When NaCuCo<sub>2</sub>O<sub>4</sub> (space group P-3m1, No. 164) is calculated with r²SCAN+U, the heat of formation is -1.3 eV/atom.
We ran r2SCAN on HfP<sub>2</sub> (space group P6/mmm, No. 191) and found that its heat of formation is -0.2 eV/atom.
When Ge5Te4I2 (space group P-3m1) is calculated with vdW-DF-cx, the heat of formation is -0.1 eV/atom.
When LaCu<sub>2</sub> (space group P6/mmm, No. 191) is calculated with r²SCAN+SOC, the heat of formation is -0.2 eV/atom.
We ran r2SCAN on Fe<sub>2</sub>TaIn (space group Fm-3m, No. 225) (ISPIN = 1) and found that its heat of formation is 0.2 eV/atom.
When CaTb<sub>4</sub>Si<sub>3</sub>O<sub>13</sub> (space group P6<sub>3</sub>, No. 173) is calculated with r2SCAN, the heat of formation is -3.6 eV/atom.
When Mg<sub>2</sub>CdZnSe<sub>2</sub>S<sub>2</sub> (space group Cm, No. 8) (m/n superlattice, m = 4, n = 4) is calculated with PBEsol, the heat of formation is -0.9 eV/atom.
When Sr<sub>2</sub>PbMoO<sub>6</sub> (space group C2/m, No. 12) is calculated with r2SCAN, the heat of formation is -2.4 eV/atom.
We ran PBEsol on Ta2MoCN2 (space group No. 38) and found that its heat of formation is -0.9 eV/atom.
We ran r2SCAN on HfTi<sub>2</sub>Sb (space group I-4, No. 82) (ISPIN = 1) and found that its heat of formation is -0.4 eV/atom.
When a nanosheet of Zr<sub>3</sub>SeS<sub>5</sub> is calculated with PET-OMAD-S (machine-learned potential), the heat of formation is -1.5 eV/atom.
We ran PET-OMat-S (machine-learned potential) on IrCu (space group P-6m2, No. 187) and found that its heat of formation is 0.1 eV/atom.